BaTl2O4 [Cmcm]; vdW-DF-cx; calculated band gap: 0.0 eV
Ni4Cu4Zn [I4/mmm]; r2SCAN meta-GGA; calculated band gap: 0.0 eV
K5ClF4 [R-3m]; HSE06 hybrid DFT; calculated band gap: 6.1 eV
Ca2CuAl [R3m]; r²SCAN+rVV10; calculated band gap: 0.0 eV
K2SiCl6 [Fm-3m], keeping the Rb2SiCl6 lattice; RS-DDH; calculated band gap: 6.5 eV
Tl2VI4Br2 [C2/m]; r²SCAN+U+rVV10; calculated band gap: 0.4 eV
Ni4GeVO8 [I-4m2]; HSE06 hybrid DFT; calculated band gap: 2.7 eV
C14H18Ag2I4N2 [P-1]; HSE06 hybrid DFT; calculated band gap: 2.5 eV
Sn2Se3 [R-3c]; r²SCAN+rVV10; calculated band gap: 0.0 eV
ordered In0.375Ga0.625As [R3m], P = 4 GPa; HSE06 hybrid DFT; calculated band gap: 0.9 eV
TlLaF4 [P4/mmm]; RS-DDH; calculated band gap: 6.3 eV
MgLaAg2Al [I-4m2]; optB88-vdW; calculated band gap: 0.0 eV
ScInTeO6 [P-31c]; HSE06 hybrid DFT; calculated band gap: 3.7 eV
MnInTaO6 [P4_2nm]; HSE06 hybrid DFT; calculated band gap: 2.8 eV
Ag6Pb3ZnFe2S12 [I-4]; HSE06 hybrid DFT; calculated band gap: 0.0 eV
Ca4PdO6 [R-3c]; G0W0 with spin-orbit coupling; calculated band gap: 4.0 eV